First-principles data

Within r²SCAN, Mg6As (P21/m) is found to have a total magnetic moment per atom of 0.00 Bohr magnetons per atom.
Ti5Zn3 (P4/mmm) was studied in r²SCAN, where its total magnetic moment per atom equals 0.09 Bohr magnetons per atom.
U2TlSe6 (Immm) ((001)-plane biaxial strain: +3.6%) was studied in GGA-PBEsol (remark: doubtful: the k-mesh, or the interpolation on it, may be too coarse), where its total magnetic moment per atom equals 0.39 Bohr magnetons per atom.
CoIn (P6/mmm) was studied in revTPSS, where its total magnetic moment per atom equals 0.00 Bohr magnetons per atom.
RbNaPu2Cl8 (P2/m) was studied in r2SCAN+rVV10, where its total magnetic moment per atom equals 0.00 Bohr magnetons per atom.
BaEuF5 (C2/c) was studied in r²SCAN, where its total magnetic moment per atom equals 0.00 Bohr magnetons per atom.
Lu4Ti3O12 (P1) was studied in r²SCAN, where its total magnetic moment per atom equals 0.00 Bohr magnetons per atom.
Within r²SCAN, V6FeRh (Cmmm) is found to have a total magnetic moment per atom of 0.10 Bohr magnetons per atom.
Within HSE, Co3CuAl3 (R3m) (under uniaxial strain of +3% in the [0001] direction) is found to have a total magnetic moment per atom of 0.74 Bohr magnetons per atom.
hcp Y was studied in r²SCAN, where its total magnetic moment per atom equals 0.68 Bohr magnetons per atom.
Within HSE, SrCa3GeSi (Pmn21) is found to have a total magnetic moment per atom of 0.00 Bohr magnetons per atom.
Within r²SCAN, SrCaSn (Pnma) is found to have a total magnetic moment per atom of 0.00 Bohr magnetons per atom.
Within r2SCAN+rVV10, Ag2CdSiS4 (I-42m) is found to have a total magnetic moment per atom of 0.00 Bohr magnetons per atom.
LuNi3 (P-4m2) was studied in r²SCAN, where its total magnetic moment per atom equals 0.18 Bohr magnetons per atom.
V2RuGe6 (C222) was studied in r²SCAN, where its total magnetic moment per atom equals 0.00 Bohr magnetons per atom.
BiSnF5 (Pc) was studied in r2SCAN+rVV10, where its total magnetic moment per atom equals 0.00 Bohr magnetons per atom.
Within r²SCAN, AgPuO(PO4) (C2/c) is found to have a total magnetic moment per atom of 0.50 Bohr magnetons per atom.
Within r²SCAN, VPd5As (P4/mmm) is found to have a total magnetic moment per atom of 0.30 Bohr magnetons per atom.
Within r²SCAN, Ni5GeSi (P63cm) is found to have a total magnetic moment per atom of 0.00 Bohr magnetons per atom.
Cr3Co2CP (Fd-3m) was studied in r²SCAN, where its total magnetic moment per atom equals 0.07 Bohr magnetons per atom.
LuAuSi (F-43m) was studied in r²SCAN, where its total magnetic moment per atom equals 0.00 Bohr magnetons per atom.
Within r²SCAN, Ti4Co2Zn5 (P2/m) is found to have a total magnetic moment per atom of 0.00 Bohr magnetons per atom.
Sc4CoIr (C2/c) was studied in r²SCAN, where its total magnetic moment per atom equals 0.00 Bohr magnetons per atom.
Within r²SCAN, LiLaEuS3 (C2/m) is found to have a total magnetic moment per atom of 0.00 Bohr magnetons per atom.